compound, space group, system, functional, remark, result, experimental value
ZnHgAg2, "P4/mmm, No. 123", -, linear response in PBEsol, -, λ_ep 0.40, -
Cs2HAsO4·2H2O, "P21/c, No. 14", -, a symmetry test for polarity (on r²SCAN+rVV10's structure), -, intrinsic coercive electric field E_c 0.0 MV/cm, -
TaCsI6, "P-31c, No. 163", -, HSE06, -, calculated electronic band gap 1.84 eV, -
RhTeI, "C2/m, No. 12", -, r²SCAN+rVV10, -, electron DOS mass 1.09 m_e; effective electron mass m_n* in the direction of lowest mass 0.32 m_e; largest principal value of the conduction-band effective mass tensor 0.62 m_e; energy separation to the next conduction band at the CBM 0.50 eV; DOS effective mass m_d* for holes 3.30 m_e; hole effective mass in the lightest direction 1.15 m_e, -
Pt2IrV, "P4/mmm, No. 123", -, r2SCAN, -, D_calc 18.23 g/cm^3; signed distance to the hull of all other phases (positive above) 60 meV per atom; cohesion energy 6.26 eV/atom; electronic density of states at the Fermi level N(E_F) 0.93 per eV per atom, -
LuNaO2, "C2/m, No. 12", -, PBEsol, -, magnetic moment 0.00 Bohr magnetons per atom, -
K4BeBi2, R-3m, -, DD-RSH-CAM with spin-orbit coupling, -, calculated DD-RSH-CAM minimum direct gap minus fundamental gap 0.00 eV, -
AuNaBr3, "C2/m, No. 12", strained +1.12% in shear between [001] and [010], HSE06, -, calculated smallest direct gap 0.846 eV, -
zincochromite (Cr2ZnO4), -, "double counting: following, kelvin: 600", PBEsol+DMFT at 600 K, -, "DMFT magnetic-ion character of the band-edge states (lesser of the two edge values, 0 if there is no gap or a broad band defines it) 79 %; mean persistent Cr moment (DMFT) 2.9 Bohr magnetons", -
Ru2DySiC, "Cmcm, No. 63", -, r2SCAN, -, E_f -0.70 eV/atom, -
LaRbF4, "R-3m, No. 166", -, PBEsol+D3(BJ), -, lowest zone-center optical phonon frequency (negative if imaginary) 64.32 1/cm, -
HfLi2I6, "R-3, No. 148", -, DD-r²SCANH with spin-orbit coupling, -, calculated electronic band gap 3.35 eV, -
cubic SrF2, -, -, PBE, doubtful, harmonic mean of the directional hole effective masses 2.310 m_e, -
Al3P2As, "P3m1, No. 156", strained +2.25% in shear between [11-20] and [1-100], PBEsol, -, harmonic mean of the directional hole effective masses 0.326 m_e; total energy per atom referenced to zero strain 1.595 meV per atom; tangential stress 1.074 GPa, -
Hf2Br3Cl3, Pmmn, -, HSE06, -, calculated electronic band gap 0.70 eV, -
La2GeMoO8, "I-4, No. 82", element: Mo, "r²SCAN, harmonic", -, "lowest Γ-point optical phonon frequency (r2SCAN, negative if imaginary) 76 1/cm; highest Γ-point phonon frequency without LO-TO splitting (r2SCAN) 901 1/cm; ω_min at cell-doubling q-points (r2SCAN, negative if imaginary) -37 1/cm; softest unstable phonon frequency calculated with the r2SCAN functional (negative, or 0 if there is none) -37 1/cm; ω_max (r2SCAN) 901 1/cm", -
Sr4Te3Se, "Pm-3m, No. 221", -, PET-OMAD-S (machine-learned potential), -, transverse acoustic velocity v_T in polycrystalline form 2.141 km/s; θ_D^el 217.6 K, -
V2LaBaO6, "P4/mmm, No. 123", "double counting: following, kelvin: 600", PBEsol+DMFT at 600 K, -, "DMFT magnetic-ion character of the band-edge states (lesser of the two edge values, 0 if there is no gap or a broad band defines it) 0.0 %", -
NiCoFe2B4, "Pm, No. 6", periodic 2/2 multilayer, PBEsol, -, D(E) averaged from about 0.4 eV below to about 0.4 eV above E_F 0.596 states/eV per atom; spin polarization around the Fermi energy -38.37 %; maximum spin magnetic moment on a single atom 0.884 Bohr magnetons, -
HgAgY, "P-6m2, No. 187", -, r²SCAN+rVV10, -, "Drude plasma energy (maximum over directions) 4.74 eV; ω_p,max/ω_p,mid 1.2", -
gallium-doped germanium grown at 700 °C with a dopant concentration of 10^20.41 cm⁻³, -, -, VASP (PBEsol with hybrid band edges), -, log₁₀ of the valence-band hole concentration in cm⁻³ 20.41; log₁₀ of the solute saturation concentration in cm⁻³ 20.49, -
TlNaO, "P4/nmm, No. 129", -, HSE06, -, magnetic moment 0.00 Bohr magnetons per atom, -
Hg2Ta3S6, P-6m2, -, "r²SCAN, from the optical spectrum", -, Drude plasma frequency 3.07 eV, -
CO, "P213, No. 198", -, r²SCAN+rVV10, -, D_calc 1.16 g/cm^3; cohesion energy 5.63 eV/atom, "density = 1.028 g/cm³ (α, 21 K)"